Calculated properties

Crystal, Symmetry, System, Theory, Result
Bi2MgSe4, R-3m, -, r²SCAN+rVV10, modulus of rigidity 22.0 GPa; Young's modulus 55.2 GPa; Poisson coefficient 0.25; crystallographic density D_x 6.74 g/cm3; bulk modulus B 34.5 GPa; universal anisotropic index 0.92
monoclinic Bi2Se3 (dibismuth triselenide), "P2_1/m, monoclinic", -, HSE06 with spin–orbit coupling, intrinsic Seebeck coefficient at 600 K with DOS scattering -488 μV K⁻¹; intrinsic Seebeck coefficient at 900 K with DOS scattering -323 μV K⁻¹
monoclinic C6H4CsNO3, "P2_1/c, monoclinic", "V_H, Wyck. 4e, frac. coords [0.43, 0.12, 0.7]", r²SCAN+rVV10 with HSE06 band edges, (+1/0) defect level above the top of the valence band 0.98 eV; (+1/0) defect level below the bottom of the conduction band 2.80 eV; (0/-1) defect level above the top of the valence band 2.88 eV; (0/-1) defect level below the bottom of the conduction band 0.89 eV
rhombohedral ScInS2, "R3m, rhombohedral", -, PET-OMAD-S (machine-learned potential), VRH shear modulus G 27.35 GPa; Hill Young's modulus E_H 69.48 GPa; second-order elastic constant C11 86.55 GPa; second-order elastic constant C12 27.46 GPa; second-order elastic constant C13 29.00 GPa; second-order elastic constant C33 113.0 GPa